When CaFeSn3 (space group I4mm) is calculated with r²SCAN, the unit-cell volume (Z = 2) is 248.1 Å³.

When tetragonal Co<sub>4</sub>Ni (space group I4/m, No. 87) is calculated with PET-OMat-S (machine-learned potential), the unit-cell volume (10 atoms) is 108.4 Å³.

When Al3InS6 (space group Cm) is calculated with PET-OMat-S+D3(BJ) (machine-learned potential), the unit-cell volume (20 atoms) is 493.6 Å³.

We ran r2SCAN+rVV10 on La3Sb2Te (space group P-3m1) and found that its unit-cell volume is 206.9 Å³ and its number of formula units Z is 1.

When orthorhombic Ca<sub>2</sub>GaSi (space group Amm2, No. 38) is calculated with MACE-MPA-0 (machine-learned potential), the unit-cell volume is 200.7 Å³ and the number of formula units Z is 2.

We ran r2SCAN+rVV10 on Ba3PuSe7 (space group Imm2) and found that its unit-cell volume (Z = 2) is 674.1 Å³.

We ran r²SCAN on RbCaCl2F (space group P4/mmm) and found that its unit-cell volume (5 atoms) is 130.9 Å³.

When rhombohedral BeCd<sub>3</sub>S<sub>2</sub>Te<sub>2</sub> (space group R3m, No. 160) is calculated with GGA-PBEsol, the unit-cell volume (hexagonal axes, Z = 3) is 628.4 Å³.

When CuAu-I ordered InGaAs<sub>2</sub> (space group P-4m2, No. 115) is calculated with SCAN+rVV10, the unit-cell volume is 100.9 Å³ and the number of formula units Z is 1.

We ran r2SCAN+D3(BJ) on monoclinic Hf<sub>4</sub>ZrS<sub>10</sub> (space group C2/m, No. 12) and found that its unit-cell volume is 668.5 Å³ and its number of formula units Z is 2.

When tetragonal Li<sub>2</sub>InAlS<sub>4</sub> (space group I-4, No. 82) is calculated with vdW-DF2, the unit-cell volume is 364.1 Å³ and the number of formula units Z is 2.

When trigonal In<sub>8</sub>P<sub>7</sub>As (space group P3m1, No. 156) is calculated with r²SCAN, the unit-cell volume is 417.4 Å³ and the number of formula units Z is 1.

We ran r²SCAN on monoclinic Sr<sub>4</sub>O<sub>3</sub>F<sub>2</sub> (space group C2/m, No. 12) and found that its unit-cell volume is 340.8 Å³ and its number of formula units Z is 2.

We ran r²SCAN on orthorhombic Hf<sub>2</sub>Zr<sub>2</sub>CN (space group Cmmm, No. 65) and found that its unit-cell volume is 194.6 Å³, its number of formula units Z is 2 and its volume per atom is 16.22 Å³.

When tetragonal LaGa<sub>2</sub>Al<sub>2</sub> (space group P4/nmm, No. 129) is calculated with r²SCAN, the unit-cell volume (10 atoms) is 205.8 Å³.

We ran GGA-PBEsol on FeNi6Sb (space group P4/mmm) and found that its unit-cell volume (Z = 1) is 92.40 Å³.